Q: What does DFT-PBEsol give for YLiGe (P6₃mc)?
A: The density of states within about 0.2 eV of the Fermi level is 0.183 states/eV per atom, the shear modulus (Hill average) is 57.36 GPa, the Young's modulus (Hill average) is 133.8 GPa, the elastic constant C11 is 145.6 GPa, the elastic constant C12 is 27.42 GPa and the elastic constant C13 is 36.06 GPa.

Q: What does DFT (LDA) give for PtNiSi₄ (R3̄m)?
A: The density of states within about 0.2 eV of the Fermi level is 0.327 states/eV per atom.